Calculated properties

DFT (PBEsol) run on Ce2SbBi in No. 166 finished: unit-cell volume (hexagonal axes, 12 atoms) = 378.6 Å³, volume per atom = 31.55 Å³
r²SCAN+U run on TiGeMoO6 in P-1 finished: unit cell volume = 372.6 Å³, number of atoms in the cell = 36
DFT (PBE) run on Al2GaSbAs2 in No. 156 finished: conventional cell volume = 154.9 Å³, number of atoms in the cell = 6
DFT (r2SCAN) run on In2Hf3B4 in No. 12 finished: unit cell volume = 252.4 Å³, number of formula units Z = 2, volume per atom = 14.02 Å³
DFT (r2SCAN) run on RaLa3Sc4O12H in No. 6 finished: cell volume V (21 atoms) = 277.4 Å³, volume per atom = 13.21 Å³
r²SCAN0 run on PbSr5S6 in No. 162 finished: cell volume V (12 atoms) = 330.9 Å³
PET-OMAD-S (machine-learned potential) run on Al3B3Sb4As2 in No. 156 finished: cell volume V (12 atoms) = 256.3 Å³
DFT (PBE) run on MgNiMn2F8 in P2 finished: volume of the unit cell = 147.4 Å³, number of formula units Z = 1
DFT (r2SCAN) run on PdIBr in No. 82 finished: unit-cell volume (Z = 8) = 736.8 Å³, volume per atom = 30.70 Å³
DFT (PBE) run on Ga2La in No. 191 finished: unit cell volume (3 atoms) = 72.92 Å³
DFT (r2SCAN) run on Ga8Au3Y3 in No. 71 finished: unit-cell volume (28 atoms) = 522.8 Å³
DFT (r2SCAN) run on ZrSi2-type LuGe2 finished: volume of the conventional unit cell (12 atoms) = 239.5 Å³
DFT (PBEsol) run on IrBaO2 in No. 63 finished: unit cell volume = 268.9 Å³, number of formula units Z = 4
optB88-vdW run on ScYCaTe2Se2 in No. 10 finished: cell volume (7 atoms) = 207.0 Å³, volume per atom = 29.57 Å³
SevenNet-l3i5 (machine-learned potential) run on PtHfSi in No. 189 finished: volume of the conventional unit cell (9 atoms) = 146.9 Å³
DFT (r2SCAN) run on InAu5Sb in No. 123 finished: conventional cell volume (7 atoms) = 142.2 Å³
GFN1-xTB (tight binding) run on Al4P2AsSb in Pmm2 finished: volume of the unit cell = 177.6 Å³, number of formula units Z = 1
DFT (LDA) run on Pd2ScZn2 in No. 12 finished: conventional cell volume = 150.1 Å³, number of formula units Z = 2, volume per atom = 15.01 Å³
DFT (r2SCAN) run on WTiP2 in No. 44 finished: cell volume (8 atoms) = 117.7 Å³
DFT (r2SCAN) run on NbNiSn in F-43m finished: volume of the unit cell (12 atoms) = 213.1 Å³
AM05 run on ZnHg3SSeTe2 in Cm finished: unit cell volume (16 atoms) = 468.9 Å³
r²SCAN+rVV10 run on Ca2TlCs2Cl7 in No. 139 finished: conventional cell volume = 777.8 Å³, number of formula units Z = 2
r²SCAN+rVV10 run on Ba(OH)F·H2O in No. 25 finished: unit-cell volume (7 atoms) = 69.23 Å³
DFT (r2SCAN) run on CdGa5Te6 in Cm finished: unit-cell volume (Z = 2) = 765.1 Å³